Simulation summary

With r2SCAN+rVV10, we obtain for glassy (Al₂O₃)₀.₈(La₂O₃)₀.₂ (remark: a learned potential made the glass) a phonon entropy at 300 K of 1.91 k_B per atom and a zero-point vibrational energy of 83.2 meV/atom. With r2SCAN, we obtain for Ta₃Te (Pm3̄n) a lowest q = 0 optical phonon frequency ν_opt (minus sign if imaginary) of 87.69 cm-1, a mean coefficient of linear thermal expansion at T = 300 K of 8.113 ppm/K, a Grüneisen constant γ at 300 K of 2.113, a constant-pressure heat capacity at 300 K of 99.00 J/(mol K) and an entropy S at T = 298.15 K of 152.84 J/(mol K). Calculations on HfMn₆GaSn₅ (P6̄m2) with r2SCAN yield a convex hull distance ΔE_hull of 24 meV/atom, an energy of cohesion of 3.57 eV atom⁻¹, a density of states at the Fermi energy of 0.59 per eV per atom, a Sommerfeld constant without mass enhancement of 17.9 mJ/(mol K²), a crystallographic density Dx of 8.32 g cm⁻³ and an E_form (SOC) of -0.119 eV atom⁻¹. With PBEsol+DMFT, we obtain for BiCuO4 (Cmmm) (+1% biaxial strain in the (001) plane) a γ of 9.396 mJ/(mol K²). With r2SCAN+U, we obtain for Cs₂LiMnO₄ (Cmc2₁) an isochoric heat capacity CV at T = 50 K of 56.8 J/(mol K), an isochoric heat capacity CV at T = 100 K of 93.6 J/(mol K), an isochoric heat capacity CV at T = 200 K of 136.8 J/(mol K), an isochoric heat capacity CV at T = 298 K of 160.0 J/(mol K), an isochoric heat capacity CV at T = 600 K of 186.4 J/(mol K) and an isochoric heat capacity CV at T = 1000 K of 194.4 J/(mol K). Calculations on Sc₃Pd₂Ag (P4/mmm) with r2SCAN yield a convex hull distance ΔE_hull of 0.0 meV/atom, an energy of cohesion of 4.55 eV atom⁻¹, a density of states at the Fermi energy of 0.67 per eV per atom, a Sommerfeld constant without mass enhancement of 9.48 mJ/(mol K²) and a crystallographic density Dx of 6.80 g cm⁻³. With r2SCAN, we obtain for Pd₄CuAl₃ (P4/mmm) a convex hull distance ΔE_hull of 31 meV/atom, an energy of cohesion of 4.64 eV atom⁻¹, a density of states at the Fermi energy of 0.32 per eV per atom, a Sommerfeld constant without mass enhancement of 6.08 mJ/(mol K²) and a crystallographic density Dx of 8.51 g cm⁻³. With r2SCAN+U+rVV10, we obtain for CsZn₂MnI₈ (R3̄) a convex hull distance ΔE_hull of 72 meV/atom, a density of states at the Fermi energy of 0.82 per eV per atom, a Sommerfeld constant without mass enhancement of 23.0 mJ/(mol K²), a crystallographic density Dx of 4.96 g cm⁻³ and an E_form (SOC) of -0.792 eV atom⁻¹.